{"compound": "Mn2RuSi", "space_group": "Pmm2", "method": "r²SCAN", "total magnetic moment per atom [Bohr magnetons per atom]": 0.00}
{"compound": "RbBiS2", "space_group": "R-3m", "method": "HSE06 + spin-orbit coupling", "intrinsic conductivity normalised by the relaxation time τ at 900 K [×10¹⁸ per Ω m s]": 0.0021}
{"compound": "amorphous Ge0.13Sb0.14Te0.73", "method": "r2SCAN with HSE06's shift", "remark": "a learned potential made the glass", "n at 1550 nm": 4.876}
{"compound": "Ac2AgO4", "space_group": "I4/mmm", "method": "r²SCAN", "ε″ (interband, 3 eV)": 0.23, "ε″ (interband, 5 eV)": 1.7}